Computed values

r2SCAN predicts that TiV<sub>3</sub>N<sub>4</sub> (#65) has a unit cell volume of 146.2 Å³ and a number of formula units Z of 2.
r2SCAN predicts that InGa<sub>4</sub>AlN<sub>6</sub> (#143) has a unit cell volume (Z = 1) of 142.2 Å³.
PBE+D3(BJ) gives HfSTe (#2) (remark: doubtful: it relaxed to a cell whose proportions differ from the given one's by over 8%) a unit cell volume (Z = 2) of 153.1 Å³.
r2SCAN gives LaTiN<sub>2</sub> (#129) a unit cell volume of 114.9 Å³, a number of formula units Z of 2 and a volume per atom of 14.36 Å³.
r2SCAN gives SrZnAl<sub>2</sub>S<sub>5</sub> (#33) a unit cell volume of 879.1 Å³ and a number of formula units Z of 4.
r2SCAN predicts that YCo<sub>4</sub>P<sub>2</sub> (#136) has a unit cell volume of 180.3 Å³ and a number of atoms in the cell of 14.
WC predicts that CaCuGaAl<sub>2</sub> (#107) has a unit cell volume (10 atoms) of 184.1 Å³ and a volume per atom of 18.41 Å³.
rVV10 predicts that Sn<sub>3</sub>VS<sub>7</sub>Te (#156) has a unit cell volume of 282.0 Å³, a number of formula units Z of 1 and a volume per atom of 23.50 Å³.
PET-OMat-S (machine-learned potential) gives CrWMoO<sub>9</sub> (#10) a unit cell volume of 178.9 Å³ and a number of formula units Z of 1.
PBE gives YScNb<sub>2</sub>O<sub>8</sub> (#1) a unit cell volume of 140.9 Å³, a number of formula units Z of 1 and a volume per atom of 11.74 Å³.
PBEsol predicts that GaAlPAs (#160) has a unit cell volume (hexagonal axes) of 258.2 Å³, a number of formula units Z of 3 and a volume per atom of 21.52 Å³.
PET-OMat-S (machine-learned potential) gives IrAg<sub>3</sub> (#58) a unit cell volume (8 atoms) of 133.5 Å³.
r2SCAN predicts that CaTi<sub>4</sub>O<sub>9</sub> (#85) has a unit cell volume of 340.8 Å³ and a number of atoms in the cell of 28.
PET-MAD-S 1.6 (machine-learned potential) gives CdBi<sub>2</sub> (#98) a unit cell volume of 422.4 Å³ and a number of formula units Z of 4.
HSE06+D3 gives CuCdGaS3 (C2221) a unit cell volume (24 atoms) of 483.6 Å³.
r2SCAN gives K<sub>2</sub>Nb<sub>5</sub>O<sub>9</sub> (#123) a unit cell volume of 206.7 Å³ and a number of formula units Z of 1.